DFT results

formula & space group & functional & result \\
\hline
orthorhombic InAl$_{3}$NAs$_{3}$ & Pmm2, orthorhombic & HSE06 hybrid DFT & volume of the unit cell 159.1 Å³; number of formula units Z 1; volume per atom 19.89 Å³ \\
rhombohedral Hf$_{3}$MoN$_{3}$ & R3m, rhombohedral & DFT (PBEsol) & cell volume (hexagonal axes, 21 atoms) 261.7 Å³; volume per atom 12.46 Å³ \\
cubic Ti$_{7}$TaN$_{8}$ & Fm$\bar{3}$m, cubic & r2SCAN meta-GGA & unit cell volume 617.0 Å³; number of atoms in the cell 64 \\
theta-tantalum mononitride & P$\bar{6}$m2, hexagonal & DFT (PBE) & unit cell volume (2 atoms) 21.91 Å³ \\
monoclinic Sn$_{2}$Te$_{5}$ & C2/m, monoclinic & r2SCAN meta-GGA & unit cell volume (Z = 2) 449.4 Å³ \\
tetragonal Sc$_{4}$Ge$_{2}$N & I4/mmm, tetragonal & r2SCAN meta-GGA & cell volume 255.8 Å³; number of atoms in the cell 14 \\
triclinic Ru$_{2}$VO$_{5}$ & P1, triclinic & r²SCAN+U & unit cell volume 169.1 Å³; number of atoms in the cell 16 \\
triclinic Mn$_{2}$SnSiO$_{6}$ & P$\bar{1}$, triclinic & r²SCAN+U+rVV10 & volume of the conventional unit cell 241.4 Å³; number of formula units Z 2 \\
tetragonal LaNiGaN & P4/nmm, tetragonal & r2SCAN meta-GGA & volume of the conventional unit cell 129.0 Å³; number of formula units Z 2 \\
La2GaSi2 & Immm & r²SCAN+D3(BJ) & unit cell volume (Z = 2) 232.5 Å³ \\
monoclinic Cu$_{2}$HgGeTe$_{2}$Se$_{2}$ & C2, monoclinic & HSE06+D3 & unit cell volume 396.0 Å³; number of atoms in the cell 16; volume per atom 24.75 Å³ \\
chalcopyrite silver aluminium sulfide & - & DFT-LDA & volume of the conventional unit cell (Z = 4) 322.2 Å³ \\
Cd3HgS4 & Pm & MACE-MPA-0+D3(BJ) (machine-learned potential) & volume of the conventional unit cell 612.5 Å³; number of atoms in the cell 24; volume per atom 25.52 Å³ \\
Ra3Y4O9 & R-3 & r²SCAN+rVV10 & volume of the unit cell (hexagonal axes) 831.4 Å³; number of atoms in the cell 48 \\
monoclinic ruthenium(VIII) oxide & C2/c, monoclinic & MACE-MPA-0+D3(BJ) (machine-learned potential) & conventional cell volume (20 atoms) 309.9 Å³; volume per atom 15.49 Å³ \\
ScPSe4 & C2/m & HSE06 hybrid DFT & cell volume 721.7 Å³; number of formula units Z 4 \\
Ba2Sb3AsBi2 & P1 & DFT (PBEsol) & cell volume V (8 atoms) 270.2 Å³ \\
trigonal CdZnSSe & P3m1, trigonal & PET-OMat-S (machine-learned potential) & volume of the unit cell (4 atoms) 99.39 Å³ \\
K2IrBr6 & Fm-3m & MACE-MPA-0 (machine-learned potential) & conventional cell volume (Z = 4) 1190 Å³ \\
Rh2CuAl & Fm-3m & HSE06 hybrid DFT & volume of the conventional unit cell 206.9 Å³; number of atoms in the cell 16; volume per atom 12.93 Å³ \\
trigonal Zn$_{5}$HgSe$_{2}$Te$_{4}$ & P3m1, trigonal & PET-MAD-S 1.6 (machine-learned potential) & volume of the conventional unit cell (12 atoms) 331.7 Å³; volume per atom 27.64 Å³ \\
orthorhombic CaLaTa$_{4}$N$_{8}$ & Amm2, orthorhombic & r2SCAN meta-GGA & unit cell volume 339.1 Å³; number of formula units Z 2 \\
Hf2VTiO8 & P-4m2 & DFT (PBEsol) & unit cell volume (Z = 1) 121.1 Å³ \\
Au2Sn & I4/mmm & DFT (PBEsol) & cell volume V (6 atoms) 116.3 Å³ \\
Cd3ZnSe4 & Pmm2 & DFT-LDA & volume of the unit cell 207.8 Å³; number of atoms in the cell 8 \\
rhombohedral Sn$_{3}$Ge$_{3}$N$_{8}$ & R$\bar{3}$m, rhombohedral & DFT (PBEsol) & unit cell volume (hexagonal axes, 42 atoms) 486.7 Å³; volume per atom 11.59 Å³ \\
triclinic V$_{7}$(PO$_{4}$)$_{6}$ & P$\bar{1}$, triclinic & r²SCAN+U & conventional cell volume 413.7 Å³; number of formula units Z 1 \\
Li3AuCl4 & R3m & HSE06 hybrid DFT & volume of the conventional unit cell (hexagonal axes) 525.0 Å³; number of atoms in the cell 24 \\
tetragonal Ti$_{2}$Ag & I4/mmm, tetragonal & DFT (PBEsol) & unit cell volume (6 atoms) 99.54 Å³ \\
cubic TiIrAgCu & F$\bar{4}$3m, cubic & HSE06 hybrid DFT & volume of the unit cell 234.0 Å³; number of formula units Z 4 \\
tetragonal VRuAu$_{2}$ & P4/mmm, tetragonal & DFT (PBEsol) & volume of the unit cell (Z = 1) 60.10 Å³ \\
tetragonal Hf$_{2}$Pd & I4/mcm, tetragonal & MACE-MPA-0 (machine-learned potential) & unit cell volume 236.8 Å³; number of atoms in the cell 12; volume per atom 19.74 Å³ \\